DFT results

* TaNb₅Mo₄ (space group No. 123): r2SCAN formation energy relative to the convex hull 23 meV/atom, cohesive energy of the solid 6.37 eV per atom, density of states at the Fermi energy 0.75 per eV per atom, bare Sommerfeld coefficient 17.6 mJ/(mol K²), mass density 10.1 g/cm3, formation enthalpy with spin-orbit coupling -0.108 eV per atom
* Fe₂PaHfO₈ (space group No. 119): r2SCAN+U formation energy relative to the convex hull 159 meV/atom, density of states at the Fermi energy 0.28 per eV per atom, bare Sommerfeld coefficient 8.0 mJ/(mol K²), mass density 7.09 g/cm3, formation enthalpy with spin-orbit coupling -2.688 eV per atom